First-principles data

compound	space group	functional	result
Mg6In5Ge	P2/m, #10	r2SCAN	conventional cell volume 264.7 Å³; number of formula units Z 1
RbPBr6	C2/m, #12	HSE06	conventional cell volume 600.1 Å³; number of atoms in the cell 16; volume per atom 37.51 Å³